Computed values

[DFT-r2SCAN] Mg2Zr2CuAgAu2 in P-4m2: second-order elastic constant C11 = 182 GPa, second-order elastic constant C12 = 65.1 GPa, second-order elastic constant C13 = 102 GPa, second-order elastic constant C33 = 146 GPa, second-order elastic constant C44 = 56.1 GPa, second-order elastic constant C66 = 23.5 GPa
[r²SCAN+rVV10] ordered In0.5Ga0.5As0.5P0.5 in R3m: second-order elastic constant C11 = 124 GPa, second-order elastic constant C12 = 41.9 GPa, second-order elastic constant C13 = 38.8 GPa, second-order elastic constant C33 = 147 GPa, second-order elastic constant C44 = 34.3 GPa, second-order elastic constant C14 = -11.1 GPa
[DFT-r2SCAN] La3Pd3Ge in Imm2: second-order elastic constant C44 = 22.7 GPa, second-order elastic constant C55 = 14.0 GPa, second-order elastic constant C66 = 18.6 GPa
[DFT-r2SCAN] MgMnCu4Zn2 in P4/mmm: second-order elastic constant C11 = 200 GPa, second-order elastic constant C12 = 24.7 GPa, second-order elastic constant C13 = 107 GPa, second-order elastic constant C33 = 117 GPa, second-order elastic constant C44 = 88.8 GPa, second-order elastic constant C66 = 13.4 GPa
[r²SCAN+rVV10] KBiSe2 in R-3m: second-order elastic constant C11 = 74.3 GPa, second-order elastic constant C12 = 19.8 GPa, second-order elastic constant C13 = 25.2 GPa, second-order elastic constant C33 = 57.7 GPa, second-order elastic constant C44 = 27.4 GPa, second-order elastic constant C14 = 13.0 GPa
[DFT-r2SCAN] La2Ni4CuAs3 in P-4m2: second-order elastic constant C11 = 210 GPa, second-order elastic constant C12 = 65.7 GPa, second-order elastic constant C13 = 99.9 GPa, second-order elastic constant C33 = 191 GPa, second-order elastic constant C44 = 61.5 GPa, second-order elastic constant C66 = 35.5 GPa
[r²SCAN+rVV10] Cu2Au2Se7 in P-1: second-order elastic constant C11 = 33.3 GPa, second-order elastic constant C12 = 12.9 GPa, second-order elastic constant C13 = 23.0 GPa, second-order elastic constant C22 = 51.6 GPa, second-order elastic constant C23 = 14.7 GPa, second-order elastic constant C33 = 63.7 GPa
[DFT-r2SCAN] Zr2TaB6 in P6/mmm: second-order elastic constant C11 = 587 GPa, second-order elastic constant C12 = 83.9 GPa, second-order elastic constant C13 = 156 GPa, second-order elastic constant C33 = 431 GPa, second-order elastic constant C44 = 252 GPa